Within r2SCAN+rVV10, Bi2K4Rb (R-3m) is found to have a magnetic moment of 0.00 μB/formula unit.
BaAs2O6 (C2) was studied in r2SCAN+rVV10, where its magnetic moment equals 0.00 μB/formula unit.
Within r2SCAN meta-GGA, Ti3Ni16Ru4P6 (R3m) is found to have a magnetic moment of 0.00 μB/formula unit.
FeLaSrO4 (I4mm) was studied in HSE06 hybrid DFT, where its magnetic moment equals 0.00 μB/formula unit.